monoclinic Ca4Pd2Zn3 [C2/m] by r2SCAN meta-GGA => CIELAB lightness 86, CIELAB a* 0.00, b* coordinate in CIELAB colour space 9, C*_ab 9
rhombohedral Fe3Co2Al3 [R3m] by MACE-MPA-0 (machine-learned potential) => bulk elastic modulus 179 GPa
SrNi2Si3 [Cmcm] by r2SCAN meta-GGA => ρλ product along the least favorable axis 58.4 ×10⁻¹⁶ Ω m²
YNiAl4Ge2 [R-3m] by r2SCAN meta-GGA => minimum Ni–Al interatomic distance 2.38 Å, minimum Al–Ge interatomic distance 2.56 Å, minimum Y–Ge interatomic distance 2.93 Å
tetragonal Pb3SnTe4 [P4/mmm] by HSE06 hybrid DFT (remark: without spin-orbit coupling) => computed VBM–CBM gap 0.65 eV
monoclinic LiLa2RuO6 [P21/c], 300 K by r2SCAN meta-GGA => lattice contribution to the thermal conductivity 3.3 W/mK, κ_lat without phonon-isotope scattering 3.3 W/mK, κ_ph with boundary scattering for 100 nm grains 2.3 W/mK, thermal diffusivity α (lattice only) 1.2 mm²/s, isochoric volumetric heat capacity 2.70 MJ/(m³ K), anharmonic phonon line width in % of frequency (heat-capacity-weighted average) 3.5
tetragonal MgCdSi2As4 [I-4] by r2SCAN meta-GGA => energy above the convex hull 0.0 meV per atom, cohesive energy 3.26 eV per atom, ρ 4.32 g/cc
orthorhombic Sr2NbO3N [Cmcm] by r2SCAN meta-GGA => energy above the convex hull 0.0 meV per atom, cohesive energy 6.03 eV per atom, ρ 5.29 g/cc
orthorhombic Pb2As3O6Cl [Pnma] by r2SCAN+rVV10 shifted to the HSE06 gap => E_onset (direct absorption, α = 1/μm) 4.64 eV, computed optical absorption onset relative to E_g 0.09 eV, E_onset (direct absorption, α = 10/μm) 5.07 eV, direct optical absorption coefficient α at λ = 589 nm 0.00 per μm, ideal solar cell efficiency η (thickness L = 0.5 μm, direct absorption) 0.0 %
tetragonal Mg4Pd3In [P4/mmm] by r2SCAN meta-GGA => lattice constant a 4.480 Å, lattice parameter c 6.798 Å, ρ 6.466 g/cc, mean distance to the closest neighbouring atom 2.770 Å
trigonal TlNiPuF6 [P-31c] by r2SCAN+U => Pu 6d PDOS per atom integrated over occupied states 0.9, VBM-referenced center of mass of the occupied Pu 6d partial DOS -5.85 eV, Pu 5f PDOS per atom integrated over occupied states 5.2, VBM-referenced center of mass of the occupied Pu 5f partial DOS -0.48 eV, F 2p PDOS per atom integrated over occupied states 5.6, VBM-referenced center of mass of the occupied F 2p partial DOS -5.25 eV
orthorhombic RbTl2NbO4 [Pmn21] by r2SCAN+rVV10 => Nb 4d PDOS per atom integrated over occupied states 2.7, VBM-referenced center of mass of the occupied Nb 4d partial DOS -3.55 eV, O 2p PDOS per atom integrated over occupied states 4.9, VBM-referenced center of mass of the occupied O 2p partial DOS -2.52 eV
orthorhombic KCN [Pmmn] by AM05 (remark: in the model cell's axes, which needn't be the real crystal's) => C11 24.2 GPa, C12 4.0 GPa, C13 14.5 GPa, C33 35.2 GPa, C44 1.3 GPa, C66 4.8 GPa
orthorhombic NbSn5 [Pmma] by r2SCAN meta-GGA => ρλ product along the least favorable axis 29.5 ×10⁻¹⁶ Ω m²
hexagonal close-packed Al by r2SCAN meta-GGA => lattice constant a 2.822 Å, lattice parameter c 4.642 Å, ρ 2.799 g/cc, mean distance to the closest neighbouring atom 2.822 Å, average distance from Al to its 12 nearest neighbors 2.829 Å; vs measured: Al (phase not stated): density 2.7 g/cm³ (293 K, cubic)
hexagonal PbTe [P63/mmc], CB electrons by HSE06 with spin–orbit coupling => Seebeck coefficient at 900 K and a carrier concentration of 1e+18 cm⁻³ 1 uV/K, Seebeck coefficient at 900 K and a carrier concentration of 1e+20 cm⁻³ -57 uV/K